{"compound": "Y₂PdAl", "space_group": "P4/mmm", "method": "r2SCAN", "Vzz at the Y nucleus [×10²¹ V/m²]": 0.54, "η of the EFG at Y": 0.00, "Vzz at the Pd nucleus [×10²¹ V/m²]": -2.36, "η of the EFG at Pd": 0.00, "abs(CQ) for Pd [MHz]": 37.7, "highest pure quadrupole resonance frequency of palladium [MHz]": 11.3}
{"compound": "Sr2MgSe3", "space_group": "Pnma", "method": "r²SCAN+rVV10", "Vzz at the Mg nucleus [×10²¹ V/m²]": 0.24, "η of the EFG at Mg": 0.78, "abs(CQ) for Mg [MHz]": 1.16, "highest pure quadrupole resonance frequency of magnesium [MHz]": 0.317}
{"compound": "BaCo4Ge6", "space_group": "I-42m", "method": "r2SCAN", "Vzz at the Ba nucleus [×10²¹ V/m²]": 11.9, "η of the EFG at Ba": 0.00, "abs(CQ) for Ba [MHz]": 67.6, "highest pure quadrupole resonance frequency of barium [MHz]": 33.8, "Vzz at the Co nucleus [×10²¹ V/m²]": 3.55, "η of the EFG at Co": 0.70}
{"compound": "RbZnIF₂", "space_group": "Cmcm", "method": "r²SCAN+rVV10", "Vzz at the Rb nucleus [×10²¹ V/m²]": -2.20, "η of the EFG at Rb": 0.11, "abs(CQ) for Rb [MHz]": 7.09, "highest pure quadrupole resonance frequency of rubidium [MHz]": 3.55, "Vzz at the Zn nucleus [×10²¹ V/m²]": 2.99, "η of the EFG at Zn": 0.64}